| compound | space group | method | result |
|---|---|---|---|
| Mg6NiIn2 | P-62m | r2SCAN meta-GGA | nearest neighbours (Mg–Ni) 2.59 Å; nearest neighbours (Mg–In) 3.05 Å |
| Rb$_{2}$CuBr$_{2}$Cl$_{2}$ | Cmce | r2SCAN+rVV10 | nearest neighbours (Cu–Cl) 2.26 Å; nearest neighbours (Cu–Br) 2.53 Å; nearest neighbours (Rb–Cl) 3.34 Å |
| YbYS$_{3}$ | Cmcm | r2SCAN meta-GGA | nearest neighbours (Yb–S) 2.63 Å; nearest neighbours (Y–S) 2.71 Å |
| KCuHfF$_{7}$ | Cmcm | r2SCAN meta-GGA | nearest neighbours (Cu–F) 1.86 Å; nearest neighbours (Hf–F) 2.00 Å; nearest neighbours (K–F) 2.67 Å |
| MgZr$_{4}$In$_{5}$ | P4/mmm | r2SCAN meta-GGA | nearest neighbours (Zr–In) 3.12 Å; nearest neighbours (In–In) 3.15 Å; nearest neighbours (Mg–Mg) 3.15 Å |
| TiNbAl | P6$_{3}$/mmc | r2SCAN meta-GGA | nearest neighbours (Ti–Al) 2.66 Å; nearest neighbours (Nb–Nb) 2.72 Å |
| VWP$_{2}$ | Pmc2$_{1}$ | r2SCAN meta-GGA | nearest neighbours (V–P) 2.36 Å; nearest neighbours (W–P) 2.41 Å |
| Rb2Cr2SnSe6 | C2/m | r2SCAN+rVV10 | nearest neighbours (Cr–Se) 2.55 Å; nearest neighbours (Sn–Se) 2.70 Å; nearest neighbours (Rb–Se) 3.37 Å |
| K2Sc2HfS6 | C2/m | r2SCAN meta-GGA | nearest neighbours (Hf–S) 2.56 Å; nearest neighbours (Sc–S) 2.60 Å; nearest neighbours (K–S) 3.16 Å |
| Rb$_{2}$TlInBr$_{4}$ | P2/m | r2SCAN+rVV10 | nearest neighbours (In–Br) 3.32 Å; nearest neighbours (Tl–Br) 3.33 Å; nearest neighbours (Rb–Br) 3.39 Å |
| silver bichromate (Ag$_{2}$Cr$_{2}$O$_{7}$) | P$\bar{1}$ | r2SCAN meta-GGA | nearest neighbours (Cr–O) 1.60 Å; nearest neighbours (Ag–O) 2.27 Å |
| Ca$_{3}$P$_{14}$ | P2$_{1}$/c | r2SCAN meta-GGA | nearest neighbours (P–P) 2.15 Å; nearest neighbours (Ca–P) 2.91 Å |
| CaZn$_{4}$Ge$_{2}$ | P2/m | r2SCAN meta-GGA | nearest neighbours (Zn–Ge) 2.53 Å; nearest neighbours (Ca–Ge) 3.16 Å |
| LaNbO3(TeO3) | P-1 | r2SCAN meta-GGA | nearest neighbours (Nb–O) 1.77 Å; nearest neighbours (Te–O) 1.87 Å; nearest neighbours (La–O) 2.42 Å |
| PtCu$_{2}$Au | Cmmm | r2SCAN meta-GGA | nearest neighbours (Cu–Au) 2.65 Å; nearest neighbours (Pt–Cu) 2.65 Å |
| Ca$_{2}$Cu$_{6}$Sb$_{5}$ | I4/mmm | r2SCAN meta-GGA | nearest neighbours (Cu–Sb) 2.59 Å; nearest neighbours (Ca–Sb) 3.37 Å |